Simulation summary

formula  symmetry  theory  result
Mg2AlO2(BO3)  Pbam, No. 55  DFT-r2SCAN  per-atom electron population of the occupied Al(3p) states 0.7; VBM-referenced center of mass of the occupied Al 3p partial DOS -3.49 eV; per-atom electron population of the occupied B(2p) states 1.0; VBM-referenced center of mass of the occupied B 2p partial DOS -4.65 eV; per-atom electron population of the occupied O(2p) states 5.2; VBM-referenced center of mass of the occupied O 2p partial DOS -2.43 eV
Ba5PdAu2O  Cmc21  DFT-r2SCAN  per-atom electron population of the occupied Ba(5p) states 5.9; occupied Ba 5p band center relative to the Fermi level -14.12 eV; per-atom electron population of the occupied Pd(4d) states 9.7; occupied Pd 4d band center relative to the Fermi level -2.85 eV; per-atom electron population of the occupied Au(5d) states 9.9; occupied Au 5d band center relative to the Fermi level -4.49 eV
SrNiZn3  Pm-3m, No. 221  DFT-r2SCAN  per-atom electron population of the occupied Ni(3d) states 9.1; occupied Ni 3d band center relative to the Fermi level -2.11 eV; per-atom electron population of the occupied Zn(3d) states 10; occupied Zn 3d band center relative to the Fermi level -7.26 eV
Ca2MgPuO6  P2_1/c, No. 14  r²SCAN+U  per-atom electron population of the occupied Pu(6d) states 1.7; VBM-referenced center of mass of the occupied Pu 6d partial DOS -3.94 eV; per-atom electron population of the occupied Pu(5f) states 4.7; VBM-referenced center of mass of the occupied Pu 5f partial DOS -2.27 eV; per-atom electron population of the occupied O(2p) states 4.9; VBM-referenced center of mass of the occupied O 2p partial DOS -2.74 eV
Na3Sc3TeSe8  R-3m, No. 166  r²SCAN+rVV10  per-atom electron population of the occupied Sc(3d) states 1.6; per-atom electron population of the occupied Te(5s) states 2.0; VBM-referenced center of mass of the occupied Te 5s partial DOS -11.16 eV; per-atom electron population of the occupied Te(5p) states 3.1; per-atom electron population of the occupied Se(4p) states 4.8; VBM-referenced center of mass of the occupied Se 4p partial DOS -2.09 eV
Np2Rh3Ir3  Pmmm, No. 47  DFT-r2SCAN  per-atom electron population of the occupied Ir(5d) states 7.8; occupied Ir 5d band center relative to the Fermi level -3.00 eV
Cs5Au2Br  Cmcm, No. 63  DFT-r2SCAN  per-atom electron population of the occupied Cs(5p) states 6.0; occupied Cs 5p band center relative to the Fermi level -10.88 eV; per-atom electron population of the occupied Au(5d) states 10; occupied Au 5d band center relative to the Fermi level -4.20 eV; per-atom electron population of the occupied Br(4p) states 5.8; occupied Br 4p band center relative to the Fermi level -4.74 eV
Sc3HfAu4  R-3m, No. 166  DFT-r2SCAN  per-atom electron population of the occupied Sc(3d) states 1.8; occupied Sc 3d band center relative to the Fermi level -2.47 eV; per-atom electron population of the occupied Hf(5d) states 3.1; occupied Hf 5d band center relative to the Fermi level -2.92 eV; per-atom electron population of the occupied Au(5d) states 9.5; occupied Au 5d band center relative to the Fermi level -5.35 eV
Ba2RhPt3As4  P-4m2, No. 115  DFT-r2SCAN  per-atom electron population of the occupied As(4s) states 1.7; occupied As 4s band center relative to the Fermi level -11.55 eV; per-atom electron population of the occupied As(4p) states 3.7; occupied As 4p band center relative to the Fermi level -4.01 eV
Hf2Rh2Al  Immm, No. 71  DFT-r2SCAN  per-atom electron population of the occupied Hf(5d) states 2.9; occupied Hf 5d band center relative to the Fermi level -2.63 eV; per-atom electron population of the occupied Rh(4d) states 8.3; occupied Rh 4d band center relative to the Fermi level -3.23 eV; per-atom electron population of the occupied Al(3p) states 2.3; occupied Al 3p band center relative to the Fermi level -3.38 eV
Ca2InBi2  P6_3/mmc, No. 194  r²SCAN+rVV10  per-atom electron population of the occupied In(5s) states 1.4; occupied In 5s band center relative to the Fermi level -5.23 eV; per-atom electron population of the occupied In(5p) states 2.1; per-atom electron population of the occupied Bi(6s) states 1.8; occupied Bi 6s band center relative to the Fermi level -10.83 eV; per-atom electron population of the occupied Bi(6p) states 4.2
NiRh2F11  Iba2, No. 45  r²SCAN+U+rVV10  per-atom electron population of the occupied Ni(3d) states 8.1; VBM-referenced center of mass of the occupied Ni 3d partial DOS -2.83 eV; per-atom electron population of the occupied Rh(4d) states 6.5; VBM-referenced center of mass of the occupied Rh 4d partial DOS -3.90 eV; per-atom electron population of the occupied F(2p) states 5.5; VBM-referenced center of mass of the occupied F 2p partial DOS -3.69 eV
La3Pd4P4  Immm, No. 71  DFT-r2SCAN  per-atom electron population of the occupied P(3p) states 3.7; occupied P 3p band center relative to the Fermi level -3.84 eV
C18H24FeN14O6  R-3, No. 148  r²SCAN+rVV10  per-atom electron population of the occupied Fe(3d) states 6.6; VBM-referenced center of mass of the occupied Fe 3d partial DOS -0.58 eV; per-atom electron population of the occupied C(2p) states 2.7; VBM-referenced center of mass of the occupied C 2p partial DOS -6.46 eV; per-atom electron population of the occupied O(2p) states 4.4; VBM-referenced center of mass of the occupied O 2p partial DOS -5.12 eV
Li4Mo5O17  P-1, No. 2  DFT-r2SCAN  per-atom electron population of the occupied Mo(4d) states 3.4; VBM-referenced center of mass of the occupied Mo 4d partial DOS -3.74 eV; per-atom electron population of the occupied O(2p) states 4.8; VBM-referenced center of mass of the occupied O 2p partial DOS -2.04 eV
HfTi5Pt6  Cmmm, No. 65  DFT-r2SCAN  per-atom electron population of the occupied Hf(5d) states 3.1; occupied Hf 5d band center relative to the Fermi level -3.17 eV; per-atom electron population of the occupied Ti(3d) states 2.9; occupied Ti 3d band center relative to the Fermi level -2.13 eV; per-atom electron population of the occupied Pt(5d) states 8.9; occupied Pt 5d band center relative to the Fermi level -4.21 eV
SbTeCl  P3m1, No. 156  r²SCAN+rVV10  per-atom electron population of the occupied Sb(5s) states 2.0; VBM-referenced center of mass of the occupied Sb 5s partial DOS -8.28 eV; per-atom electron population of the occupied Sb(5p) states 2.5; per-atom electron population of the occupied Te(5s) states 1.9; VBM-referenced center of mass of the occupied Te 5s partial DOS -10.82 eV; per-atom electron population of the occupied Te(5p) states 4.1
Zr2Zn2InGa  P-6m2, No. 187  DFT-r2SCAN  per-atom electron population of the occupied Zr(4d) states 3.3; occupied Zr 4d band center relative to the Fermi level -1.99 eV; per-atom electron population of the occupied Zn(3d) states 9.9; occupied Zn 3d band center relative to the Fermi level -7.69 eV; per-atom electron population of the occupied In(5s) states 1.2; occupied In 5s band center relative to the Fermi level -6.70 eV
TaNb14In  P4/mmm, No. 123  DFT-r2SCAN  per-atom electron population of the occupied In(5p) states 2.4; occupied In 5p band center relative to the Fermi level -2.71 eV
SrIrGa2  R-3m, No. 166  DFT-r2SCAN  per-atom electron population of the occupied Ir(5d) states 8.2; occupied Ir 5d band center relative to the Fermi level -2.67 eV; per-atom electron population of the occupied Ga(4s) states 1.2; occupied Ga 4s band center relative to the Fermi level -6.78 eV; per-atom electron population of the occupied Ga(4p) states 2.4; occupied Ga 4p band center relative to the Fermi level -3.19 eV
Cu5Au5Zn2  C2/m  DFT-r2SCAN  per-atom electron population of the occupied Cu(3d) states 9.8; occupied Cu 3d band center relative to the Fermi level -2.71 eV; per-atom electron population of the occupied Au(5d) states 9.8; occupied Au 5d band center relative to the Fermi level -5.03 eV; per-atom electron population of the occupied Zn(3d) states 10; occupied Zn 3d band center relative to the Fermi level -7.78 eV
BaInGa2Ge  Imm2, No. 44  DFT-r2SCAN  per-atom electron population of the occupied Ba(5p) states 5.9; occupied Ba 5p band center relative to the Fermi level -14.32 eV; per-atom electron population of the occupied In(5s) states 1.2; occupied In 5s band center relative to the Fermi level -5.85 eV; per-atom electron population of the occupied In(5p) states 2.0; occupied In 5p band center relative to the Fermi level -4.02 eV
La4IrSn8  Pmm2, No. 25  DFT-r2SCAN  per-atom electron population of the occupied La(5d) states 2.2; occupied La 5d band center relative to the Fermi level -1.90 eV; per-atom electron population of the occupied La(4f) states 0.1; occupied La 4f band center relative to the Fermi level -1.26 eV; per-atom electron population of the occupied Ir(5d) states 8.2; occupied Ir 5d band center relative to the Fermi level -2.58 eV
Y2FeCo3  P6_3/mmc, No. 194  DFT-r2SCAN  per-atom electron population of the occupied Y(4d) states 2.4; occupied Y 4d band center relative to the Fermi level -2.25 eV; per-atom electron population of the occupied Fe(3d) states 6.7; occupied Fe 3d band center relative to the Fermi level -2.79 eV; per-atom electron population of the occupied Co(3d) states 7.8; occupied Co 3d band center relative to the Fermi level -2.34 eV
Ba2AgGaN  P2_1/m, No. 11  r²SCAN+rVV10  per-atom electron population of the occupied Ba(5p) states 5.9; occupied Ba 5p band center relative to the Fermi level -13.71 eV; per-atom electron population of the occupied Ag(4d) states 9.8; occupied Ag 4d band center relative to the Fermi level -5.00 eV; per-atom electron population of the occupied Ga(4s) states 1.5; occupied Ga 4s band center relative to the Fermi level -5.75 eV
Ca3AuGa3Ge2  P-62m  DFT-r2SCAN  per-atom electron population of the occupied Au(5d) states 9.6; occupied Au 5d band center relative to the Fermi level -5.26 eV; per-atom electron population of the occupied Ga(4s) states 1.3; occupied Ga 4s band center relative to the Fermi level -6.41 eV; per-atom electron population of the occupied Ga(4p) states 2.4; occupied Ga 4p band center relative to the Fermi level -3.31 eV
Nb3WMo  C2/m, No. 12  DFT-r2SCAN  per-atom electron population of the occupied Nb(4d) states 4.2; occupied Nb 4d band center relative to the Fermi level -1.93 eV; per-atom electron population of the occupied W(5d) states 4.9; occupied W 5d band center relative to the Fermi level -2.11 eV; per-atom electron population of the occupied Mo(4d) states 5.3; occupied Mo 4d band center relative to the Fermi level -2.07 eV
Ca2MnPtO6  C2/m  r²SCAN+U  per-atom electron population of the occupied Mn(3d) states 4.8; VBM-referenced center of mass of the occupied Mn 3d partial DOS -4.49 eV; per-atom electron population of the occupied Pt(5d) states 7.6; VBM-referenced center of mass of the occupied Pt 5d partial DOS -4.07 eV; per-atom electron population of the occupied O(2p) states 5.1; VBM-referenced center of mass of the occupied O 2p partial DOS -3.20 eV
MgGa2SnN4  I-42m, No. 121  DFT-r2SCAN  per-atom electron population of the occupied Sn(5p) states 1.2; VBM-referenced center of mass of the occupied Sn 5p partial DOS -3.12 eV; per-atom electron population of the occupied N(2p) states 4.4; VBM-referenced center of mass of the occupied N 2p partial DOS -2.34 eV
ScHf2Zn6  P6/mmm, No. 191  DFT-r2SCAN  per-atom electron population of the occupied Sc(3d) states 2.2; occupied Sc 3d band center relative to the Fermi level -1.67 eV; per-atom electron population of the occupied Hf(5d) states 3.7; occupied Hf 5d band center relative to the Fermi level -1.94 eV; per-atom electron population of the occupied Zn(3d) states 9.9; occupied Zn 3d band center relative to the Fermi level -7.32 eV
Y8Sb3Te4S  R-3m, No. 166  r²SCAN+rVV10  per-atom electron population of the occupied Y(4d) states 2.1; occupied Y 4d band center relative to the Fermi level -3.27 eV; per-atom electron population of the occupied Sb(5s) states 1.5; occupied Sb 5s band center relative to the Fermi level -10.02 eV; per-atom electron population of the occupied Sb(5p) states 3.9; occupied Sb 5p band center relative to the Fermi level -3.08 eV
Mn6O7F5  C2, No. 5  r²SCAN+U  per-atom electron population of the occupied Mn(3d) states 4.8; VBM-referenced center of mass of the occupied Mn 3d partial DOS -3.56 eV; per-atom electron population of the occupied O(2p) states 5.0; VBM-referenced center of mass of the occupied O 2p partial DOS -3.03 eV; per-atom electron population of the occupied F(2p) states 5.7; VBM-referenced center of mass of the occupied F 2p partial DOS -4.97 eV